Simulation summary

crystal  symmetry  functional  result
Pd12AuIn3  P4/mmm  DFT-r2SCAN  mean interband ε2 from 800 to 2500 nm 52
monoclinic Pt4Sb6Sr  C2/c  DFT-r2SCAN  mean Bader charge (Sr) 1.53 e; mean Bader charge (Pt) -0.96 e; mean Bader charge (Sb) 0.38 e
C34H38N4O2  P-1  r2SCAN+rVV10  energy above hull 186 meV/atom; cohesive energy 4.88 eV/atom; density 1.33 g/cm³
tetragonal MgPd6Sc  P4/mmm  SOGGA  volume 15 Å³/atom